Calculated properties

With r²SCAN, we obtain for rhombohedral Bi2Te3 (R-3m) (+0.8% uniaxial strain along [0001]) a hole mass (harmonic mean over directions) of 0.181 m_e. As measured, unstrained Bi2Te3 (R-3m) has a hole mass of 0.2 m_e (300 K).
Calculations on H in an interstitial position in RbSb2 (#12) with HSE06 yield a transition level above valence band (+1/-1) of 0.65 eV and a transition level below conduction band (+1/-1) of 0.24 eV.
With r2SCAN+rVV10 and r2SCAN, we obtain for antimony(III) phosphate (SbPO4) (#11) a strongest infrared line of 1023 cm-1, a strongest infrared line's intensity of 1780 km/mol, a total infrared intensity of 6099 km/mol and a highest polar longitudinal frequency of 1195 cm-1.
Calculations on BaZrAs2 (R-3m) with r2SCAN+rVV10 yield an elastic constant (C11) of 117 GPa, an elastic constant (C12) of 33.6 GPa, an elastic constant (C13) of 49.9 GPa, an elastic constant (C33) of 136 GPa, an elastic constant (C44) of 58.2 GPa and an elastic constant (C14) of 23.0 GPa.
Calculations on Pb2Na7KO7 (#14) with r²SCAN yield a mean electron effective mass of 1.10 electron masses.
Calculations on Sr3SbSe4 (I4/mmm) with r2SCAN+rVV10 yield a states at the Fermi level of 0.11 per eV per atom.
With r²SCAN, we obtain for Ga2ZnPd4Ni (#123) a nearest neighbours (Ni–Pd) of 2.62 Å, a nearest neighbours (Pd–Ga) of 2.62 Å and a nearest neighbours (Pd–Zn) of 2.63 Å.
With r2SCAN+rVV10, we obtain for α-titanium a net magnetic moment of 0.00 μB per atom.
With HSE06, we obtain for YCe3La4N8 (#166) a sizes of the largest moments within atomic spheres (Ce) of 0.77 μB.
Calculations on NbAu3S3Se (#160) with LDA yield a mean electron effective mass of 0.21 electron masses.
With r²SCAN, we obtain for Gd4Ba3O9 (#155) (remark: the magnetic order is undecided) a largest atomic moment of 6.83 μB, a magnetisation of 0.00 T and a lead of parallel spins over the best other order of -2 meV per magnetic atom.
Calculations on Zn2V3N (#213) with r²SCAN yield a colour CIELAB (L*) of 77, a colour CIELAB (a*) of 2, a colour CIELAB (b*) of 0.00 and a colour CIELAB (C*) of 2.
With rVV10, we obtain for CuRhF6 (#8) (remark: doubtful) a volume of 12.4 Å³ per atom.
With r²SCAN, we obtain for Ni2SrGeAs (#107) a bulk modulus of 74 GPa.
With r²SCAN, we obtain for Cu2GdCeO2Se2 (#99) an electrons per atom (filled shells, Se 4p) of 4.8 and a band centre from the valence band top (filled shells, Se 4p) of -4.68 eV.
With r2SCAN with HSE06 band edges, we obtain for Al incorporated on the Pb sublattice in octalithium plumbate (Li8PbO6) (#148) (under the most favorable growth conditions for the defect) (remark: further charges may be stable) a formation energy with Fermi level at valence band top (charge 0) of 2.04 eV and a formation energy with Fermi level at valence band top (charge -1) of 3.68 eV.